monoclinic LaNiO3 [C2/m, #12] by r2SCAN+rVV10 → crystal density 6.83 g/cm³, decomposition energy (negative if stable) 386 meV per atom, cohesive energy 5.71 eV per atom [measured: LaNiO3 (rhombohedral, R-3c): density 7.219 g/cm³]
NaMgBi [Pnma] by DFT (PBE) → crystal density 4.94 g/cm³, decomposition energy (negative if stable) 13 meV per atom, cohesive energy 2.10 eV per atom, total density of states (TDOS) at EF 0.00 per eV per atom
triclinic RbKPb2S3 [P-1, #2] by r2SCAN+rVV10 → crystal density 4.88 g/cm³, decomposition energy (negative if stable) -3 meV per atom, cohesive energy 3.41 eV per atom
hexagonal LaReH10 [P-6m2, #187] by r2SCAN meta-GGA → crystal density 6.09 g/cm³, cohesive energy 3.15 eV per atom